DFT results

1. Ba2MnHfO6 (Fm-3m), at 600 K: r2SCAN+U frequency at 50% cumulative lattice thermal conductivity for 100 nm grains 90 cm⁻¹, frequency at 90% cumulative lattice thermal conductivity for 100 nm grains 329 cm⁻¹
2. CuBeO2 (P41212): r2SCAN+U energy of the lowest non-altermagnetic order relative to the lowest altermagnetic order -8.8 meV per magnetic atom
3. Cu2As4S3Cl2 (2L): r2SCAN+rVV10 ideal work of separation 0.386 J/m², interlayer sliding stiffness 19.2 GPa/nm, interlayer gap between outermost atomic planes 1.09 angstrom
4. orthorhombic lithium titanium oxyphosphate: HSE06 computed energy gap 5.08 eV
5. SrPd2Bi (Pmmn): r2SCAN+rVV10 bulk modulus 49 GPa
6. Ca3Ag2Zn4 (C2/m): r2SCAN principal EFG component V_zz at the Ag site 8.76 ×10²¹ V/m², quadrupole asymmetry parameter for silver 0.03
7. Ti4Zn3Al (Pmmm): r2SCAN bulk modulus 115 GPa
8. BaRhSn2Ge (I4mm): r2SCAN volume-normalized absorption cross section of a small nanosphere in water (400–700 nm) 17 μm²/μm³, volume-normalized absorption cross section of a small nanosphere in water (700–1350 nm) 5.6 μm²/μm³
9. BaZnAsF (P4/nmm), Zn on the Ba site (ZnBa): r2SCAN with HSE06 band edges number of unpaired electrons (q = 0) 0.00, number of unpaired electrons (q = -1) 1, number of unpaired electrons (q = -2) 0.00
10. MgZn2F6 (P-31m), hole transport: r2SCAN+SOC thermoelectric power (TEP) at 600 K with doping of 1e+18 per cubic centimetre 831 μV K⁻¹, thermoelectric power (TEP) at 600 K with doping of 1e+19 per cubic centimetre 633 μV K⁻¹, thermoelectric power (TEP) at 600 K with doping of 1e+20 per cubic centimetre 436 μV K⁻¹, thermoelectric power (TEP) at 600 K with doping of 1e+21 per cubic centimetre 245 μV K⁻¹
11. SrRh4Zn8 (I4/mmm): r2SCAN reflectance at 450 nm 47 %, reflectance at 550 nm 49 %, reflectance at 633 nm 54 %, reflectance at 650 nm 55 %
12. MgSO3 (R-3): r2SCAN shear elastic modulus 39.8 GPa, elastic modulus 102 GPa, Poisson's ratio (μ) 0.28, volumetric mass density 2.94 g/cc, bulk modulus (K) 78.7 GPa, universal anisotropy factor A_U 0.81
13. La3AuZn2 (P4/mmm): PBEsol frequency of the lowest Γ-point optical mode (negative values denote imaginary frequencies) 52.98 cm⁻¹
14. MgTiCu4 (F-43m): PET-OMAD-S (machine-learned potential) bulk modulus 120 GPa
15. SrCuSi2 (Cmcm): r2SCAN DOS near E_F (about ±0.4 eV) 0.320 states/eV per atom
16. zircon-type scandium orthoarsenate, Mn on the Sc site (MnSc): HSE06 (0/+1) level relative to the valence band maximum 0.80 eV, (0/+1) level's depth below the conduction band minimum 5.20 eV, (-1/0) level relative to the valence band maximum 2.18 eV, (-1/0) level's depth below the conduction band minimum 3.82 eV, (-4/-1) level relative to the valence band maximum 5.83 eV, (-4/-1) level's depth below the conduction band minimum 0.17 eV